Computed values

Within r2SCAN+SOC, electrons in MgZnSe2 (space group Pmn21) is found to have a Seebeck coefficient at 600 K (doping 1e+18 per cm³) of -363 μV/K, a Seebeck coefficient at 600 K (doping 1e+19 per cm³) of -178 μV/K and a Seebeck coefficient at 600 K (doping 1e+20 per cm³) of -55 μV/K.
tetragonal sodium lithium silver iodide NaLi2AgI4 (space group #121) was studied in r2SCAN+D4, where its lowest optical phonon at the zone centre (negative if imaginary) equals 34.24 cm⁻¹, its mean electronic relative permittivity equals 3.225, its long-wavelength refractive index (mean over directions) equals 1.796 and its birefringence (extraordinary less ordinary index) equals 0.026.
Within PET-OMAD-S (machine-learned potential), hexagonal hafnium aluminum tin carbide Hf4AlSnC2 (space group #187) is found to have a lowest optical phonon at the zone centre (negative if imaginary) of 48.84 cm⁻¹.
YSc2AgN (space group P4/mmm) was studied in r2SCAN meta-GGA, where its field gradient Vzz (Ag) equals -5.52 ×10²¹ V/m², its field gradient's asymmetry (Ag) equals 0.00, its field gradient Vzz (N) equals 0.52 ×10²¹ V/m², its field gradient's asymmetry (N) equals 0.00, its quadrupole coupling size (N) equals 0.257 MHz and its highest NQR line (N) equals 0.193 MHz.
hexagonal intermetallic Ca2PdAl3(10-11) surface (space group #194) (outermost layer Al, subsurface Pd and, on the other side, outermost layer Ca, subsurface Ca and 2 Al) was studied in r2SCAN meta-GGA, where its mean surface energy equals 1.11 J/m² and its mean tensile surface stress averaged over directions equals 1.1 N/m.
Within DFT (PBEsol), Ir3Cu2 (space group R-3m) is found to have a density of states within about 0.2 eV of the Fermi level of 0.918 states/eV per atom.
Within r2SCAN+rVV10, Fm-3m CoSi2 (111) on top of P42/mnm CoF2 (100) is found to have a shortest distance across of 1.66 Å and an interface dipole of -0.09 eV.
Positive charge carriers (holes) in chalcopyrite CdGeAs2 was studied in r2SCAN+SOC (remark: The undoped crystal's own electrons and holes change the coefficient by 10 μV/K or more up to 10¹⁹ per cm³ at 600 K and up to 10¹⁹ at 900 K, and the second set's often at heavier doping and lower temperature too. Those values, of which some even have their sign reversed, hang on the gap, and on giving electrons and holes the same relaxation time. r2SCAN usually makes a gap too narrow. HSE06 gives these bands a gap of 0.52 eV), where its highest power factor over relaxation time (300 K) equals 6.9 ×10¹⁰ W/(m K² s), its highest power factor over relaxation time (600 K) equals 25 ×10¹⁰ W/(m K² s) and its highest power factor over relaxation time (900 K) equals 47 ×10¹⁰ W/(m K² s).
Sc6Co5 (space group Immm) was studied in r2SCAN meta-GGA, where its electrons per atom (filled shells, Sc 3d) equals 2.0, its band centre from the Fermi level (filled shells, Sc 3d) equals -1.70 eV, its electrons per atom (filled shells, Co 3d) equals 7.9 and its band centre from the Fermi level (filled shells, Co 3d) equals -1.76 eV.
Within r2SCAN meta-GGA, Cu3Au-type VIr3 (absolute temperature 600 K) is found to have a median free path (heat carriers) of 5.9 nm, a median speed (heat carriers) of 2.2 km/s and a median lifetime (heat carriers) of 3.4 ps.
An isolated Nb impurity in L10 FePt (space group #123) was studied in r2SCAN meta-GGA (remark: it replaces Fe; with a chemical potential of -0.43 eV for the replaced atom), where its heat of solution from its element equals -1.32 eV.
monoclinic intermetallic Ba3In2Ga2 (space group #12) was studied in r2SCAN meta-GGA, where its interband ε2 (3 eV) equals 8.9 and its interband ε2 (5 eV) equals 4.7.
Within r2SCAN shifted to the HSE06 gap, monoclinic rubidium strontium zinc oxide Rb2SrZn2O4 (space group #12) is found to have a refractive index at long wavelengths of 1.79, an electronic permittivity of 3.21, a refractive index at 589 nm of 1.84, a birefringence at long wavelengths of 0.047, a birefringence at 589 nm of 0.053 and a Abbe number of 23.
Positive charge carriers (holes) in monoclinic KLiPO3F·H2O (space group #14) was studied in r2SCAN+SOC (remark: The holes are so heavy that they may hop rather than move in bands, which the calculation assumes), where its Seebeck coefficient at 900 K (doping 1e+18 per cm³) equals 823 μV/K, its Seebeck coefficient at 900 K (doping 1e+19 per cm³) equals 624 μV/K, its Seebeck coefficient at 900 K (doping 1e+20 per cm³) equals 426 μV/K and its Seebeck coefficient at 900 K (doping 1e+21 per cm³) equals 225 μV/K.
Within r2SCAN meta-GGA, trigonal Cr2S3 (absolute temperature 300 K) is found to have a lattice thermal conductivity within one 100 nm grain (a) of 8.6 W/(m K), a lattice thermal conductivity within one 100 nm grain (b) of 8.6 W/(m K) and a lattice thermal conductivity within one 100 nm grain (c) of 5.2 W/(m K).
V4Au2CN (space group P-3m1) was studied in PET-OMAD-S (machine-learned potential), where its elastic constant C44 equals 85.45 GPa, its Poisson's ratio (Hill average) equals 0.315, its longitudinal speed of sound in a polycrystal equals 5.367 km/s, its transverse speed of sound in a polycrystal equals 2.792 km/s and its elastic Debye temperature equals 406.4 K.
amorphous Pb24.4Ba19.5Bi4.9O51.2 was studied in r2SCAN+rVV10 (remark: a learned potential made the glass), where its harmonic heat capacity (500 K) equals 0.249 J/(g K) and its harmonic heat capacity (600 K) equals 0.252 J/(g K).
triclinic magnesium iron oxide Mg4FeO5 (space group #2) was studied in r2SCAN+U, where its rms displacement at 298 K (Mg, a) equals 0.064 Å, its rms displacement at 298 K (Mg, b) equals 0.064 Å, its rms displacement at 298 K (Mg, c) equals 0.066 Å, its rms displacement at 298 K (Fe, a) equals 0.066 Å, its rms displacement at 298 K (Fe, b) equals 0.063 Å and its rms displacement at 298 K (Fe, c) equals 0.061 Å.
tetragonal Hf3ON3 (space group #123) was studied in r2SCAN meta-GGA, where its magnetic moment equals 0.0 μB per atom.
Within r2SCAN meta-GGA, Sr2LaMg2In2 (space group R-3m) is found to have a permittivity at 633 nm (ε1) of -1.2 and a permittivity at 633 nm (ε2) of 17.
Within r2SCAN+U, monoclinic bismuth nickel oxide BiNiO3(110) surface (space group #11) (outermost layer O, subsurface Bi2O and, on the other side, outermost layer O, subsurface O and 2 Ni) is found to have a mean surface energy of 0.95 J/m² and a mean tensile surface stress averaged over directions of 0.3 N/m.
Within r2SCAN+rVV10 shifted to the HSE06 gap, monoclinic thallium lead plutonium chloride Tl2PbPuCl8 (space group #10) is found to have a refractive index at 589 nm (at 36° from c) of 1.95, a refractive index at 589 nm (at 48° from a) of 1.99 and a refractive index at 589 nm (along b) of 2.02.
rhombohedral potassium scandium telluride KScTe2 (space group #166) was studied in r2SCAN meta-GGA, where its electron effective mass equals 0.67 electron masses.
Within r2SCAN+rVV10, I-4 Ni3P (110) on top of Fm-3m La (110) is found to have a work of separation of 3.02 J/m², a shortest distance across of 2.69 Å and a contact potential of 1.93 eV.